DFT results

crystal  space group  case  method  remark  formation energy with Fermi level in mid gap [eV]
Sr2SnS4  Ama2  Sn on Sr's site, site 4b at 0.25 0.19 0.46, in the growth that favours it most  r²SCAN+rVV10 with HSE06 band edges  further charges may be stable  0.41
ScAl3N4  Cm  Al vacancy, site 2a at 0.24 0 0.9, in the growth that favours it most  r²SCAN with HSE06 band edges  -  5.94